Computed values

Crystal  Symmetry  Theory  Result
MgSnN2 (magnesium tin nitride)  Pna2_1, No. 33  DFT-r2SCAN  unit-cell volume (Z = 4) 222.4 Å³; volume per atom 13.90 Å³
CaLi4N2  I4_1/amd, No. 141  DFT-r2SCAN  volume of the conventional unit cell (28 atoms) 356.7 Å³
Pb3GeO8  P2, No. 3  DFT-r2SCAN  unit cell volume (Z = 1) 150.7 Å³; volume per atom 12.56 Å³
Li2UBr6  C2/m  PET-OMat-S+D3(BJ) (machine-learned potential)  unit cell volume 505.6 Å³; number of formula units Z 2
ZnSrP2  I-4m2, No. 119  r²SCAN+rVV10  unit-cell volume 167.5 Å³; number of formula units Z 2
C14H22Cu3O16S2  P-1, No. 2  r²SCAN+rVV10  conventional cell volume (Z = 1) 557.5 Å³
Ta2LiNaO6  R3, No. 146  r²SCAN+D3(BJ)  unit cell volume (hexagonal axes) 335.1 Å³; number of formula units Z 3; volume per atom 11.17 Å³
BaAu2S2  I4/mmm  DFT-PBEsol  volume of the unit cell (10 atoms) 213.4 Å³; volume per atom 21.34 Å³